Calculated properties

Formula; Space group; Method; Result
TiTaGe; I4/mmm; r²SCAN; "volume of the conventional unit cell 204.8 Å³; number of atoms in the cell 12"
CsRb3S2; P-4m2; SevenNet-l3i5+D3(BJ) (machine-learned potential); "volume of the conventional unit cell 241.4 Å³; number of formula units Z 1"
Ba2CaHf3O9; P4/mmm; MACE-MPA-0 (machine-learned potential); "volume of the conventional unit cell 217.6 Å³; number of formula units Z 1; volume per atom 14.50 Å³"
NaSrAlH6; F-43m; PBEsol; "volume of the conventional unit cell 390.2 Å³; number of atoms in the cell 36"
L1₁-ordered PtCu; -; PBE; "volume of the conventional unit cell (hexagonal axes) 84.05 Å³; number of formula units Z 3"
Hg3STe2; C2; PBEsol; "volume of the conventional unit cell 336.5 Å³; number of formula units Z 2; volume per atom 28.04 Å³"
PdAgGa2; C2/m; r²SCAN; volume of the conventional unit cell (Z = 12) 790.1 Å³
CuPdNiSn; F-43m; PBE; volume of the conventional unit cell (16 atoms) 236.4 Å³